{"formula": "ordered SrSn1.5Ge0.5", "sg": "Imm2", "xc": "r²SCAN", "abs. cross section per particle volume (small sphere in water, 400–700 nm) [μm²/μm³]": 12, "abs. cross section per particle volume (small sphere in water, 700–1350 nm) [μm²/μm³]": 12}
{"formula": "Rh5SnP", "sg": "P4/mmm", "xc": "r²SCAN", "abs. cross section per particle volume (small sphere in water, 400–700 nm) [μm²/μm³]": 13, "abs. cross section per particle volume (small sphere in water, 700–1350 nm) [μm²/μm³]": 5.0}
{"formula": "LaMg2Zn2Ga2", "sg": "R-3m", "xc": "r²SCAN", "abs. cross section per particle volume (small sphere in water, 400–700 nm) [μm²/μm³]": 11, "abs. cross section per particle volume (small sphere in water, 700–1350 nm) [μm²/μm³]": 4.4}
{"formula": "MgPdPt", "sg": "P63/mmc", "xc": "r²SCAN", "abs. cross section per particle volume (small sphere in water, 400–700 nm) [μm²/μm³]": 19, "abs. cross section per particle volume (small sphere in water, 700–1350 nm) [μm²/μm³]": 5.4}
{"formula": "Sc2ZrPd5", "sg": "Pbam", "xc": "r²SCAN", "abs. cross section per particle volume (small sphere in water, 400–700 nm) [μm²/μm³]": 16, "abs. cross section per particle volume (small sphere in water, 700–1350 nm) [μm²/μm³]": 6.2}
{"formula": "Nb3VW4", "sg": "P4/mmm", "xc": "r²SCAN", "abs. cross section per particle volume (small sphere in water, 400–700 nm) [μm²/μm³]": 12, "abs. cross section per particle volume (small sphere in water, 700–1350 nm) [μm²/μm³]": 4.2}
{"formula": "TmFe2Si2", "sg": "I4/mmm", "xc": "r²SCAN", "abs. cross section per particle volume (small sphere in water, 400–700 nm) [μm²/μm³]": 17, "abs. cross section per particle volume (small sphere in water, 700–1350 nm) [μm²/μm³]": 6.5}
{"formula": "Nb3Mo2", "sg": "I4/mmm", "xc": "r²SCAN", "abs. cross section per particle volume (small sphere in water, 400–700 nm) [μm²/μm³]": 11, "abs. cross section per particle volume (small sphere in water, 700–1350 nm) [μm²/μm³]": 4.1}